| compound | symmetry | theory | remark | result |
|---|---|---|---|---|
| Tm3Lu4Ir2S2 | Imm2 | PBE | 4f moments left out | magnetic moment per formula unit 0.00 μB |
| La3ZnO | Cmcm | r²SCAN | - | net magnetic moment 0.00 μB/formula unit |
| CaPbSe2 | R-3m | r2SCAN+rVV10 | - | total magnetic moment 0.00 μB per formula unit |
| MnTiN2 | P4/mmm | r²SCAN | - | total magnetic moment 0.00 μB per formula unit |
| CoZnTe2 | R3m | PBEsol | another spin order may be lower | total magnetic moment per formula unit 1.52 μB |
| ZnIn2GeN4 | Pc | r²SCAN | - | magnetic moment 0.00 μB per formula unit |
| FeCo2B | Pnma | r²SCAN | - | net moment 5.6 μB/formula unit |
| SrMnWO6 | P312 | WC | - | net magnetic moment 3.00 μB per formula unit |
| Cu2BaGeO4 | P-3m1 | PBE | another spin order may be lower | total spin moment 0.57 μB per formula unit |
| Mo11NiSi24 | P1 | r²SCAN | - | magnetic moment per formula unit 0.00 μB |
| GeAs4Se8 | F-43m | r2SCAN+rVV10 | - | total magnetic moment 0.00 μB/formula unit |
| CeCo2P2 | I4/mmm | PBEsol | other calculations of this phase find no net moment | net magnetic moment 1.22 μB/formula unit |